Computed values

Compound; Symmetry; Case; Functional; Remark; Result; experiment
Ta2Ru5CuB2; P4/mbm; -; r²SCAN; -; worst-axis resistivity scaling figure of merit ρ_0 × λ 23.6 ×10⁻¹⁶ Ω m²; -
triclinic Ba2 O7 V2; P-1, No. 2; holes in the valence band; r2SCAN + spin-orbit coupling; The holes are so heavy that they may hop rather than move in bands, which the calculation assumes; "absolute Seebeck coefficient S(T = 600 K) at doping level N = 1e+18 cm⁻³ 783 μV K⁻¹; absolute Seebeck coefficient S(T = 600 K) at doping level N = 1e+19 cm⁻³ 585 μV K⁻¹; absolute Seebeck coefficient S(T = 600 K) at doping level N = 1e+20 cm⁻³ 386 μV K⁻¹; absolute Seebeck coefficient S(T = 600 K) at doping level N = 1e+21 cm⁻³ 188 μV K⁻¹"; -
tetragonal Ag1 In1 Y6; I4/mmm, No. 139; -; r²SCAN; -; heat of formation -0.23 eV per atom; -
orthorhombic Bi4 Ti1; Ibam, No. 72; -; r2SCAN+rVV10; -; "plasma frequency ω_p 3.52 eV; v_F,rms 5.01 ×10⁵ m/s; figure of merit ρ_0λ 21.6 ×10⁻¹⁶ Ω m²; ω_p,min 3.11 eV; ħω_p (max) 3.88 eV; ρλ product along the best axis 17.6 ×10⁻¹⁶ Ω m²"; -
NbTaW; Imma; -; MACE-MPA-0 (machine-learned potential); -; "arithmetic mean of the Voigt and Reuss shear moduli 63.66 GPa; Young's modulus E in the Hill approximation 174.2 GPa; isotropic Poisson ratio (VRH) 0.368; polycrystalline P-wave velocity 4.664 km s⁻¹; S-wave velocity of the polycrystalline material 2.131 km s⁻¹; θ_D from the mean sound velocity 272.5 K"; NbTaW (bcc, Im-3m): Young's modulus 316.7 GPa (film, nanoindentation)
CeCo4B; P6/mmm; (10-12) surface; r²SCAN; -; vacuum work function 3.94 eV; -
tetragonal Ni2 Pd1 Sc2; P4/mbm, No. 127; -; r²SCAN; -; DOS at E_F 0.55 per eV per atom; -
VNiGa; I4mm; -; r²SCAN; -; "unscreened free-carrier plasma energy ħω_p 3.43 eV; lowest volume plasmon energy E_p 17.17 eV; opaque-surface solar absorptance α_sol 45 %; T_vis of a 10 nm film 19 %; average imaginary part of the interband relative permittivity (800–2500 nm) 32"; -
trigonal Cu2 Hf1 P2; P-3m1, No. 164; -; r²SCAN; -; "shear modulus 70.4 GPa; modulus of elasticity 181 GPa; Poisson coefficient 0.28; theoretical density 8.03 g/cm^3; bulk modulus B 140 GPa; A_U 0.38"; -
rhombohedral F2 H1 K1; R-3m, No. 166; -; HSE; -; calculated minimum direct band gap 8.737 eV; -
tetragonal Ga1 Hf4 P1; I422, No. 97; -; r²SCAN; metallic, and in good metals electrons carry most of the heat; "electronic thermal conductivity κ_e at 300 K estimated using the Wiedemann-Franz law 24 W/(m·K); K/G 1.40; longitudinal wave speed c_L 4.79 km s⁻¹; transverse speed of sound 2.90 km s⁻¹; average speed of sound 3.20 km s⁻¹; T_Debye 360 K; minimum lattice contribution to the thermal conductivity 0.84 W/(m·K)"; -
Ag2HfTe3; C2/m; -; r2SCAN+rVV10; -; "electron occupation of the 5p subshell per tellurium atom 4.5; occupied Te 5p band center relative to the valence band maximum -2.78 eV"; -
In (101) [I4/mmm]/NaBiO3 (0001) [R-3] stack; -; -; r2SCAN+rVV10 with HSE06 band edges; this method failed a lab check: a barrier's change between two metals on one substrate; "Schottky barrier to the conduction band -0.35 eV; Schottky barrier to the valence band 2.98 eV"; -
triclinic C8H8O4Zn; P-1, No. 2; mobile electrons; HSE06 + spin-orbit coupling; -; "absolute Seebeck coefficient S(T = 300 K) at doping level N = 1e+18 cm⁻³ -551 μV K⁻¹; absolute Seebeck coefficient S(T = 300 K) at doping level N = 1e+19 cm⁻³ -354 μV K⁻¹; absolute Seebeck coefficient S(T = 300 K) at doping level N = 1e+20 cm⁻³ -164 μV K⁻¹; absolute Seebeck coefficient S(T = 300 K) at doping level N = 1e+21 cm⁻³ -23 μV K⁻¹"; -
NiIr2Zn; I4/mmm; -; r²SCAN; -; net spin moment 0.47 μB per atom; -
orthorhombic Ir2 La1 P1; Cmcm, No. 63; -; r²SCAN; -; "zz component of the La electric-field-gradient tensor in its principal axis system -7.14 ×10²¹ V/m²; size of the La NMR quadrupolar coupling C_Q 35.6 MHz; maximum lanthanum nuclear quadrupole resonance (NQR) frequency 7.59 MHz; zz component of the P electric-field-gradient tensor in its principal axis system -2.97 ×10²¹ V/m²; phosphorus electric field gradient (EFG) asymmetry parameter 0.26"; -
TaRh5; Cmmm; -; r2SCAN+SOC; -; DOS near E_F (about ±0.2 eV) 0.749 states/eV per atom; -
In3 Pd2; -; (100)-oriented slab, approximately 11 Å thick; r²SCAN; doubtful; DOS near E_F (about ±0.2 eV) 0.412 states/eV per atom; -
trigonal Be1 Ga2 Te2; P3m1, No. 156; -; r2SCAN+rVV10; -; heat of formation -0.14 eV per atom; -
hexagonal Se2 V1; P63/mmc, No. 194; at the lattice parameters of VS2; PBEsol+DMFT; -; "maximum long-time d-shell magnetic moment in the paramagnetic phase 0.459 μB; maximum instantaneous local moment of a d shell 1.845 μB; quasiparticle mass renormalization 1.441"; -
Sr3Ni6As2P4; Immm; -; r²SCAN; -; "zz component of the As electric-field-gradient tensor in its principal axis system 8.20 ×10²¹ V/m²; arsenic electric field gradient (EFG) asymmetry parameter 0.21; size of the As NMR quadrupolar coupling C_Q 61.7 MHz; maximum arsenic nuclear quadrupole resonance (NQR) frequency 31.1 MHz; zz component of the P electric-field-gradient tensor in its principal axis system 1.65 ×10²¹ V/m²; phosphorus electric field gradient (EFG) asymmetry parameter 0.07"; -
orthorhombic Be1 Cs2 Hf1 Se4; Fddd, No. 70; -; r2SCAN+rVV10; -; "size of the Be NMR quadrupolar coupling C_Q 0.096 MHz; maximum beryllium nuclear quadrupole resonance (NQR) frequency 0.048 MHz; zz component of the Hf electric-field-gradient tensor in its principal axis system -12.4 ×10²¹ V/m²; hafnium electric field gradient (EFG) asymmetry parameter 0.20; size of the Hf NMR quadrupolar coupling C_Q 1011 MHz; maximum hafnium nuclear quadrupole resonance (NQR) frequency 216 MHz"; -
trigonal As1 Cl2 Rh1; P3m1, No. 156; -; r2SCAN+rVV10; -; "hull distance 1 meV/atom; crystal binding energy relative to isolated atoms 3.69 eV per atom; theoretical density 4.82 g/cm^3"; -
orthorhombic Ir1 O6 Pt2; Pmn21, No. 31; -; r²SCAN; -; heat of formation -0.73 eV per atom; -